{"compound": "zinc-blende AlAs", "space_group": "F-43m", "method": "r²SCAN+D3(BJ)", "unit cell volume [Å³]": 181.2, "number of atoms in the cell": 8}
{"compound": "YbHOSe", "space_group": "P21/m", "method": "DFT (r2SCAN)", "unit cell volume (8 atoms) [Å³]": 126.2}